DFT results

crystal & space group & functional & D(EF) [per eV per atom] \\
\hline
Hf6SnC & R-3 & r²SCAN & 0.61 \\